r2SCAN+U predicts that rhombohedral MnZr(BO₃)₂(0001) (space group #148) (top layer half a layer of Mn, then BO₃, from the bulk band edges) has a surface IP of 5.01 eV.
HSEsol predicts that rhombohedral FrNbF₆(11-20) (space group #148) (film thickness 8.1 Å) has a surface IP of 11.16 eV.
DFT (r2SCAN) gives trigonal MgZn₇O₈(10-10) (space group #156) (top layer Zn₂O₂, then Zn₂O₂ and MgZnO₂, from the bulk band edges) a surface IP of 6.24 eV.
r2SCAN+rVV10 gives orthorhombic SeS(133) (space group #70) (top layer SeS, then SeS and SeS, from the bulk band edges) a surface IP of 5.17 eV.
DFT (r2SCAN) gives orthorhombic Sr₃V₂H₂O₅(101) (space group #71) (top layer half a layer of Sr, then H, Sr and O, from the bulk band edges) a surface IP of 1.91 eV.
hybrid DFT (HSE06) predicts that a two-dimensional crystal of VOCl (remark: doubtful: this k-mesh is coarse for a metal) has an IP of 7.21 eV.
rSCAN predicts that the (001) surface of Na3BrI2 (space group Immm) (13.3 Å film) has a surface IP of 6.08 eV.
DFT (r2SCAN) gives tetragonal Ag₂InBS₄(101) (space group #82) (top layer Ag, then S, from the bulk band edges) a surface IP of 5.65 eV.
DFT (r2SCAN) gives tetragonal Cu₂InAlS₄(001) (space group #121) (top layer half a layer of Cu, then 2 S, from the bulk band edges) a surface IP of 4.89 eV.
rev-vdW-DF2 predicts that the (11-20) surface of Li2TiN2 (space group P-3m1) (7.6 Å film) has a surface IP of 3.96 eV.
hybrid DFT (HSE06) gives trigonal Sr₂CdO₃(10-10) (space group #164) (film thickness 9.2 Å) a surface IP of 4.82 eV.
hybrid DFT (HSE06) predicts that the (11-20) surface of MgZnTeSe (space group R3m) (ending in MgZnTeSe over MgZnTeSe, from the bulk band edges) has a surface IP of 5.84 eV.
hybrid DFT (HSE06) gives triclinic IrP₃O₉(01-1) (space group #2) (top layer O, then P, from the bulk band edges) a surface IP of 8.40 eV.
hybrid DFT (HSE06) predicts that trigonal BaCoO₂(01-11) (space group #152) (top layer half a layer of O, then half a layer of Ba, half a layer of O and Co, from the bulk band edges) has a surface IP of 4.03 eV.
r2SCAN+rVV10 predicts that the (001) surface of GaSbSe3 (space group Pnma) has a surface IP of 5.41 eV.
hybrid DFT (HSE06) gives monoclinic InAl₂P₃(101) (space group #9) (top layer P, then InAl₂P, from the bulk band edges) a surface IP of 6.00 eV.